Computed values

[r2SCAN+U] Ba₃Nb₂MoO₉ (barium niobium molybdenum oxide) in P3̄m1, #164: convex hull distance ΔE_hull = 25 meV per atom, electronic density of states at the Fermi level N(EF) = 0.15 per eV per atom, bare electronic specific heat coefficient γ = 5.2 mJ/(mol K²), D_calc = 6.68 g/cm³